Mg3In11 (Immm)
functional: r²SCAN
E_above_hull: 64 meV per atom
cohesive energy per atom: 2.26 eV atom⁻¹
Fermi-level density of states: 0.39 per eV per atom
γ$_{band}$: 13.0 mJ/(mol K²)
ρ: 6.13 g cm⁻³

MoCu (P4/mmm)
functional: PBEsol+DMFT
electronic heat capacity coefficient: 3.626 mJ/(mol K²)

Ba$_2$AuP$_2$ (C2/m)
functional: r2SCAN+rVV10
E_above_hull: 51 meV per atom
cohesive energy per atom: 4.14 eV atom⁻¹
Fermi-level density of states: 0.03 per eV per atom
γ$_{band}$: 0.40 mJ/(mol K²)
ρ: 6.49 g cm⁻³
formation energy per atom including spin-orbit coupling: -1.076 eV atom⁻¹

boron silicon oxynitride glass (Si/(B+Si) = 0.49, N/(N+O) = 0.3)
functional: r2SCAN+rVV10
remark: a learned potential made the glass
S$_{vib}$ at T = 300 K: 1.42 k_B per atom
phonon zero-point energy: 121 meV per atom

InAlBSb$_3$ (Cm)
functional: PET-OMAD-S (machine-learned potential)
lowest Γ-point phonon frequency excluding acoustic modes (imaginary reported as negative): 48.28 1/cm
average linear thermal expansion coefficient at 300 K: 4.605 10⁻⁶/K
Grüneisen γ(300 K): 0.565
constant-pressure heat capacity (Cp) at 300 K: 134.52 J/(mol K)
entropy at 298.15 K: 203.64 J/(mol K)

CoTi2S4 (C2/m), (010) surface, 8.3 Å film
functional: PBEsol+DMFT
electronic heat capacity coefficient: 27.671 mJ/(mol K²)

Ba$_3$CaZn$_3$ (Cmcm)
functional: r²SCAN
E_above_hull: 85 meV per atom
cohesive energy per atom: 1.92 eV atom⁻¹
Fermi-level density of states: 0.91 per eV per atom
γ$_{band}$: 15.05 mJ/(mol K²)
ρ: 4.19 g cm⁻³

amorphous Cu46Zr46Al8
functional: r²SCAN
remark: a learned potential made the glass
DOS(E$_F$): 0.77 per eV per atom
band-structure Sommerfeld coefficient γ$_{band}$: 2.2 ×10⁻⁴ k_B/K per atom

PdSe2 (P21/c), at 1 GPa
functional: PBEsol+DMFT
electronic heat capacity coefficient: 2.322 mJ/(mol K²)

PdZn3Al12 (P4/mmm)
functional: r²SCAN
E_above_hull: 68 meV per atom
cohesive energy per atom: 3.29 eV atom⁻¹
Fermi-level density of states: 0.34 per eV per atom
γ$_{band}$: 12.8 mJ/(mol K²)
ρ: 4.18 g cm⁻³

MgFeO$_3$ (R$\bar{3}$)
functional: r2SCAN+U
vibrational entropy at 50 K: 2.0 J/(mol K)
vibrational entropy at 100 K: 11.5 J/(mol K)
vibrational entropy at 200 K: 44.5 J/(mol K)
vibrational entropy at 298 K: 77.5 J/(mol K)
vibrational entropy at 600 K: 152.0 J/(mol K)
vibrational entropy at 1000 K: 212.5 J/(mol K)

AgAu$_4$Zn$_2$Al (R$\bar{3}$m)
functional: r²SCAN
E_above_hull: 22 meV per atom
cohesive energy per atom: 3.11 eV atom⁻¹
Fermi-level density of states: 0.24 per eV per atom
γ$_{band}$: 4.56 mJ/(mol K²)
ρ: 13.46 g cm⁻³
formation energy per atom including spin-orbit coupling: -0.232 eV atom⁻¹

NbPt$_6$Sn (P4/mmm)
functional: r²SCAN
E_above_hull: 35 meV per atom
cohesive energy per atom: 6.00 eV atom⁻¹
Fermi-level density of states: 0.61 per eV per atom
γ$_{band}$: 11.44 mJ/(mol K²)
ρ: 17.88 g cm⁻³
formation energy per atom including spin-orbit coupling: -0.492 eV atom⁻¹

YZrZn (Cmcm)
functional: r²SCAN
E_above_hull: 47 meV per atom
cohesive energy per atom: 3.97 eV atom⁻¹
Fermi-level density of states: 0.81 per eV per atom
γ$_{band}$: 5.70 mJ/(mol K²)
ρ: 5.99 g cm⁻³

Hf$_3$Fe (Cmcm), +1% biaxial strain in the (001) plane
functional: PBEsol+DMFT
electronic heat capacity coefficient: 10.412 mJ/(mol K²)

AlPSe$_4$ (P$\bar{4}$2c)
functional: r2SCAN+rVV10
vibrational entropy at 50 K: 38.4 J/(mol K)
vibrational entropy at 100 K: 85.8 J/(mol K)
vibrational entropy at 200 K: 157.8 J/(mol K)
vibrational entropy at 298 K: 208.2 J/(mol K)
vibrational entropy at 600 K: 306.6 J/(mol K)
vibrational entropy at 1000 K: 381.6 J/(mol K)